Computed values

We ran hybrid DFT (HSE06) on orthorhombic SrCu$_2$SiSe$_4$ (Ama2, No. 40) and found that its unit cell volume is 793.9 Å³, its number of formula units Z is 4 and its volume per atom is 24.81 Å³.
When tetragonal Nb$_5$VRh$_2$ (P$\bar{4}$m2, No. 115) is calculated with DFT (r2SCAN), the unit cell volume is 131.9 Å³ and the number of formula units Z is 1.
We ran DFT (r2SCAN) on ScB3 (Pmma) and found that its unit cell volume is 299.2 Å³, its number of formula units Z is 8 and its volume per atom is 9.350 Å³.
We ran r2SCAN+rVV10 on tetragonal NiCu$_2$GeP$_4$ (I4/mmm, No. 139) and found that its unit cell volume is 225.9 Å³ and its number of atoms in the cell is 16.
When orthorhombic beryllium polyphosphate (Fdd2, No. 43) is calculated with PBE0, the unit cell volume (72 atoms) is 907.9 Å³.
We ran r2SCAN+U on monoclinic Na$_2$FeRhO$_6$ (P2$_1$/c, No. 14) and found that its unit cell volume (Z = 2) is 209.8 Å³.
When trigonal Li$_2$PoBr$_6$ (P$\bar{3}$1m, No. 162) is calculated with r2SCAN+rVV10, the unit cell volume is 251.6 Å³ and the number of formula units Z is 1.
We ran GFN1-xTB (tight binding) on GeSi2N4 (Pm) and found that its unit cell volume is 165.1 Å³ and its number of atoms in the cell is 14.
When tetragonal BaMgAsF (P4/nmm, No. 129) is calculated with rev-vdW-DF2, the unit cell volume (Z = 2) is 190.0 Å³.
When KBrO3 (R3m) is calculated with DFT (r2SCAN), the unit cell volume (hexagonal axes, 15 atoms) is 253.5 Å³.
We ran DFT (PBEsol) on CrRu2MoN4 (P-3m1) and found that its unit cell volume (8 atoms) is 74.61 Å³.
We ran rev-vdW-DF2 on hexagonal CaZnGeAs$_2$ (P$\bar{6}$m2, No. 187) and found that its unit cell volume (10 atoms) is 248.4 Å³ and its volume per atom is 24.84 Å³.
We ran HISS+SOC on cubic cadmium difluoride and found that its unit cell volume (Z = 4) is 156.3 Å³.
We ran r2SCAN+rVV10 on orthorhombic platinum monosilicide (Pnma, No. 62) and found that its unit cell volume (8 atoms) is 119.6 Å³.
We ran DFT (r2SCAN) on tetragonal Ca$_4$SiO$_2$ (P4/nmm, No. 129) and found that its unit cell volume (Z = 8) is 1067 Å³.
We ran PET-OMat-S (machine-learned potential) on orthorhombic MgCdCuO$_3$ (Cmcm, No. 63) and found that its unit cell volume is 303.8 Å³ and its number of atoms in the cell is 24.
When trigonal SnGe$_2$O$_6$ (P$\bar{3}$1m, No. 162) is calculated with DFT (r2SCAN), the unit cell volume (Z = 1) is 91.43 Å³.
We ran hybrid DFT (HSE06) on Ag2SiSTe2 (Cmc21) and found that its unit cell volume is 650.5 Å³, its number of formula units Z is 4 and its volume per atom is 27.10 Å³.
We ran PET-MAD-S 1.6 (machine-learned potential) on ZrTiSi2 (P21/m) and found that its unit cell volume (8 atoms) is 130.6 Å³.
We ran DFT (LDA) on monoclinic Sn$_4$Sb$_2$BrCl (P2/m, No. 10) and found that its unit cell volume (8 atoms) is 231.3 Å³ and its volume per atom is 28.91 Å³.
We ran PBEsol+D3(BJ) on monoclinic Ge$_2$SSe$_3$ (Cm, No. 8) and found that its unit cell volume (12 atoms) is 298.9 Å³.
We ran r2SCAN+SOC on tetragonal Mo$_3$Au$_2$ (I4/mmm, No. 139) and found that its unit cell volume (10 atoms) is 163.4 Å³.
We ran SCAN+rVV10 on tetragonal BeSiBi$_2$ (I$\bar{4}$2d, No. 122) and found that its unit cell volume (Z = 4) is 427.1 Å³.
When TiMo2Si3C6 (P3m1) is calculated with DFT (r2SCAN), the unit cell volume is 138.8 Å³, the number of formula units Z is 1 and the volume per atom is 11.56 Å³.